Computed values

SrZrF6 in Cmme; r2SCAN+rVV10; electrons' distance to the next band at their edge 0.36 eV; holes' least distance to the next band, among the states near their edge 0.00 eV; hole mass in the lightest direction 2.60 mₑ; hole mass in the heaviest direction 7.26 mₑ; distance from the holes' edge to the other spin's 0.00 eV; holes' distance to the next band at their edge 0.25 eV